formula  symmetry  system  theory  remark  result  experiment
S$_{48}$Ge$_{31}$Si$_{11}$Sb$_{10}$ glass  -  -  a learned potential  -  mass density 3.302 g/cm3; number density 37.397 atoms/nm³; mean coordination number 2.941  -
Ga4GeO4  Cmc21  -  HSE06 hybrid DFT  -  ρ 4.506 g/cm3; mean nearest-neighbour (NN) spacing 1.940 Å; length of lattice vector a 6.409 Å; b 9.330 Å; c-axis lattice parameter 10.24 Å; average distance from the Ga site to its 3 nearest neighbors 1.914 Å  -
tetragonal Na$_{4}$CdOF$_{4}$  P4/mmm  -  r2SCAN meta-GGA  -  ρ 4.01 g/cm3; energy relative to the most stable decomposition products 32 meV atom⁻¹; cohesive energy E$_{c}$ 3.76 eV/atom  -
orthorhombic PdAg$_{2}$Ga  Fmmm  -  r2SCAN meta-GGA  -  ρ 10.04 g/cm3; mean nearest-neighbour (NN) spacing 2.614 Å; length of lattice vector a 7.894 Å; b 7.895 Å; c-axis lattice parameter 8.319 Å; average Ag-site bond length (first coordination sphere) 2.883 Å  -
SiO$_{2}$-Al$_{2}$O$_{3}$-TiO$_{2}$ glass (molar ratio 61:22:17.1)  -  -  r2SCAN+rVV10  a learned potential made the glass  mass density 2.71 g/cm3  -
cubic Ta$_{3}$Ru  Fm$\bar{3}$m  -  r2SCAN meta-GGA  -  ρ 16.09 g/cm3; mean nearest-neighbour (NN) spacing 2.784 Å; length of lattice vector a 6.430 Å; average distance from the Ru site to its 8 nearest neighbors 2.784 Å  -
rock-salt ZnO  Fm-3m  -  r2SCAN+rVV10  -  ρ 7.02 g/cm3; energy relative to the most stable decomposition products 76 meV atom⁻¹; cohesive energy E$_{c}$ 3.86 eV/atom  density 6.91 g/cm³ (rock salt); ZnO (P63mc): cohesive energy 174 kcal/mol (four-coordinate structure)
orthorhombic Mn$_{2}$FeSn$_{3}$  Cmmm  -  r2SCAN meta-GGA  -  ρ 7.44 g/cm3  -
W$_{75}$Zr$_{25}$ glass  -  -  r2SCAN meta-GGA  a learned potential made the glass  mass density 14.778 g/cm3; mean coordination number 12.673; average nearest-neighbor bond length 2.972 Å; ΔE$_{form}$ 0.326 eV/atom  -
tetragonal Ta$_{2}$Ir$_{5}$Si  P4/mmm  -  r2SCAN meta-GGA  -  ρ 18.38 g/cm3; energy relative to the most stable decomposition products 140 meV atom⁻¹; cohesive energy E$_{c}$ 7.67 eV/atom; density of states at the Fermi level 0.47 per eV per atom  -
rhombohedral Ta$_{5}$Si  R$\bar{3}$m  -  r2SCAN meta-GGA  -  ρ 14.61 g/cm3; mean nearest-neighbour (NN) spacing 2.770 Å; length of lattice vector a 5.378 Å; c-axis lattice parameter 12.70 Å; average Ta-site bond length (first coordination sphere) 2.961 Å  Ta5Si (hexagonal): density 12.86 g/cm³ (theoretical density)
tetragonal zirconium nitride bromide (ZrNBr)  P4/nmm  -  DFT (PBEsol)  -  ρ 5.256 g/cm3; mean nearest-neighbour (NN) spacing 2.445 Å; length of lattice vector a 3.680 Å; c-axis lattice parameter 8.638 Å; average distance from the Zr site to its 4 nearest neighbors 2.099 Å  -
Se$_{72}$Sn$_{14}$Te$_{9}$As$_{5}$ glass  -  -  r2SCAN+rVV10  a learned potential made the glass  mass density 4.66 g/cm3  -
PbFCl-type neodymium oxychloride  -  -  r2SCAN+rVV10  -  ρ 5.90 g/cm3; energy relative to the most stable decomposition products -204 meV atom⁻¹  -
tetragonal Ti$_{5}$RuSb$_{2}$  I4/mcm  -  r2SCAN meta-GGA  -  ρ 6.74 g/cm3; energy relative to the most stable decomposition products 116 meV atom⁻¹; cohesive energy E$_{c}$ 4.86 eV/atom; density of states at the Fermi level 1.02 per eV per atom  -
Si3N4  P63/m  -  r2SCAN meta-GGA  -  ρ 3.07 g/cm3; energy relative to the most stable decomposition products 68 meV atom⁻¹; cohesive energy E$_{c}$ 5.95 eV/atom  Si3N4 (hexagonal): cohesive energy 5.93 eV per atom (atomization energy from thermochemical data at 298 K); Si3N4 (phase not stated): density 3.2 g/cm³ (fiber)
cubic BaPt$_{4}$Cd  F$\bar{4}$3m  -1% equibiaxial strain in (001)  r2SCAN meta-GGA  -  ρ 14.69 g/cm3; mean nearest-neighbour (NN) spacing 2.861 Å; minimum first-shell distance around Ba 3.203 Å; longest Ba bond length in the first coordination shell 3.357 Å; out-of-plane strain ε$_{⊥}$ for the (001) orientation 1.151 %  -
DyCuW2O8  P2/c  -  r2SCAN meta-GGA  -  ρ 8.23 g/cm3; energy relative to the most stable decomposition products 14 meV atom⁻¹  -
Sb$_{37}$Se$_{33}$Ge$_{30}$ glass  -  -  r2SCAN+rVV10  a learned potential made the glass  mass density 5.33 g/cm3  -
amorphous Ta20Te80 oxide  -  -  r2SCAN+rVV10  a learned potential made the glass  mass density 5.96 g/cm3  -
cubic V$_{2}$MoRu  Fm$\bar{3}$m  -  r2SCAN meta-GGA  -  ρ 9.02 g/cm3; energy relative to the most stable decomposition products -25 meV atom⁻¹; cohesive energy E$_{c}$ 5.61 eV/atom; density of states at the Fermi level 0.34 per eV per atom  -
cubic CaCu$_{3}$Tc$_{4}$O$_{12}$  Im$\bar{3}$  -  r2SCAN+U  -  ρ 6.42 g/cm3; energy relative to the most stable decomposition products -16 meV atom⁻¹  -
ZnO-In$_{2}$O$_{3}$-SnO$_{2}$-WO$_{3}$ glass (molar ratio 47.7:16.3:27.9:8.1)  -  -  r2SCAN+rVV10  a learned potential made the glass  mass density 6.40 g/cm3  -
full-Heusler Ni$_{2}$TiSn  -  -  r2SCAN+rVV10  -  ρ 8.53 g/cm3; energy relative to the most stable decomposition products 44 meV atom⁻¹; cohesive energy E$_{c}$ 5.01 eV/atom; density of states at the Fermi level 0.57 per eV per atom  density 8.35 g/cm³ (AlCu2Mn type, powder, X-ray density)
triclinic NiAuF$_{6}$  P$\bar{1}$  -  r2SCAN meta-GGA  -  ρ 6.16 g/cm3; energy relative to the most stable decomposition products 51 meV atom⁻¹; cohesive energy E$_{c}$ 3.17 eV/atom  -
monoclinic HfTa$_{3}$N$_{6}$  P2$_{1}$/m  -  r2SCAN meta-GGA  -  ρ 12.29 g/cm3; cohesive energy E$_{c}$ 7.27 eV/atom; density of states at the Fermi level 0.20 per eV per atom  -
rhombohedral Y$_{2}$HfCo$_{9}$  R$\bar{3}$m  -  r2SCAN meta-GGA  -  ρ 8.72 g/cm3  -
tetragonal Sr$_{2}$F$_{2}$ClBr  P4mm  -  r2SCAN meta-GGA  -  ρ 4.336 g/cm3; mean nearest-neighbour (NN) spacing 2.720 Å; length of lattice vector a 4.167 Å; c-axis lattice parameter 7.246 Å; average distance from the Sr site to its 4 nearest neighbors 2.502 Å  -
SrMg3Ga2  P6/mmm  -  vdW-DF-cx  -  ρ 3.44 g/cm3; energy relative to the most stable decomposition products 78 meV atom⁻¹; density of states at the Fermi level 0.43 per eV per atom  -
TaNi2Ru  P4/mmm  -  r2SCAN meta-GGA  -  ρ 12.9 g/cm3  -
S$_{50}$Si$_{50}$ glass  -  -  r2SCAN+rVV10  a learned potential made the glass  mass density 1.97 g/cm3  -
Si2Te  Cmcm  -  vdW-DF-cx  -  ρ 4.02 g/cm3; energy relative to the most stable decomposition products 43 meV atom⁻¹; density of states at the Fermi level 0.19 per eV per atom  -